compound; space group; theory; calculated VBM–CBM gap [eV]
ordered TiPtSn₀.₇₅Si₀.₂₅; Pmm2, no. 25; HSE06; 1.4